{"formula": "columbite Nb₂MgO₆", "xc": "B3LYP", "electronic permittivity": 4.28}
{"formula": "ZnMg₂BN₃", "sg": "P6₃/mmc", "case": "temp. 600 K", "xc": "r2SCAN", "lattice thermal conductivity (a) [W/(m K)]": 17, "lattice thermal conductivity (b) [W/(m K)]": 17, "lattice thermal conductivity (c) [W/(m K)]": 7.2}
{"formula": "amorphous Y₂O₃-doped HfO₂ (5.3 mol% Y₂O₃)", "xc": "r²SCAN+rVV10", "remark": "a learned potential made the glass", "density [g/cm³]": 9.25}
{"formula": "D024 Pt₃Zr", "sg": "P6₃/mmc", "xc": "r²SCAN + spin-orbit coupling", "remark": "The undoped crystal's own electrons and holes change the coefficient by 10 μV/K or more up to 10²⁰ per cm³ at 300 K, up to 10²¹ at 600 K and up to 10²¹ at 900 K, and the second set's often at heavier doping and lower temperature too. Those values, of which some even have their sign reversed, hang on the overlap, and on giving electrons and holes the same relaxation time. HSE06 gives these bands no gap", "undoped Seebeck coefficient (300 K) [μV/K]": -4, "undoped Seebeck coefficient (600 K) [μV/K]": -6, "undoped Seebeck coefficient (900 K) [μV/K]": 1}
{"formula": "Sn₂Pd₉Ti", "sg": "P4/mmm", "xc": "r2SCAN", "electrons per atom (filled shells, Ti 3d)": 2.6, "band centre from the Fermi level (filled shells, Ti 3d) [eV]": -2.68, "electrons per atom (filled shells, Pd 4d)": 9.3, "band centre from the Fermi level (filled shells, Pd 4d) [eV]": -3.07, "electrons per atom (filled shells, Sn 5s)": 1.4, "band centre from the Fermi level (filled shells, Sn 5s) [eV]": -7.77}
{"formula": "PbLi₂O₃", "sg": "C2/c", "case": "(101̄) surface plane", "xc": "r2SCAN", "surface energy [J/m²]": 0.73}
{"formula": "CaMoSiO5", "sg": "C2/c", "xc": "r²SCAN+U shifted to the HSE06 gap", "refractive index at 589 nm (along c)": 1.09, "refractive index at 589 nm (along b)": 1.94, "refractive index at 589 nm (perpendicular to the bc plane)": 1.96}
{"formula": "Rb2SnI2Br4", "sg": "I4/mmm", "xc": "r²SCAN+rVV10", "distance to the next valence band [eV]": 0.00}
{"formula": "ordered Cd₀.₇₅Zn₀.₂₅S", "sg": "P4̄3m", "case": "hole-type charge carriers", "xc": "r²SCAN + spin-orbit coupling", "Seebeck coefficient at 300 K (doping 1e+18 per cm³) [μV/K]": 610, "Seebeck coefficient at 300 K (doping 1e+19 per cm³) [μV/K]": 413, "Seebeck coefficient at 300 K (doping 1e+20 per cm³) [μV/K]": 226, "Seebeck coefficient at 300 K (doping 1e+21 per cm³) [μV/K]": 76}
{"formula": "BePdCo", "sg": "I4mm", "xc": "r2SCAN", "net moment [μB per atom]": 0.56}
{"formula": "Sr₆GeO₈", "sg": "Fm3̄m", "case": "temp. 300 K", "xc": "r2SCAN", "frequency below which heat is carried (50%) [cm-1]": 52, "frequency below which heat is carried (90%) [cm-1]": 159}
{"formula": "In₂ScBiO₆", "sg": "R3", "xc": "r2SCAN", "largest Pockels coefficient [pm/V]": 2.37, "largest n3r [pm/V]": 27.8, "largest n3r over the permittivity along the field [pm/V]": 1.15}
{"formula": "tetragonal Nb₅Si₃(110) on a rhombohedral GeTe(112̄0) substrate", "xc": "r²SCAN+rVV10", "shortest distance across [Å]": 2.43, "interface dipole [eV]": -0.47}
{"formula": "Zr5Ge0.75Pt2.25", "sg": "P63/mcm", "case": "random alloy", "xc": "r2SCAN", "volume [Å³ per atom]": 19.9}
{"formula": "RhCoLa₂Ge₄", "sg": "Amm2", "xc": "r2SCAN", "nearest neighbours (Co–Ge) [Å]": 2.32, "nearest neighbours (Rh–Ge) [Å]": 2.43, "nearest neighbours (La–Ge) [Å]": 3.17}
{"formula": "RhCu₆La₇O₂₁", "sg": "R3̄", "xc": "r2SCAN", "net moment [μB per atom]": 0.06}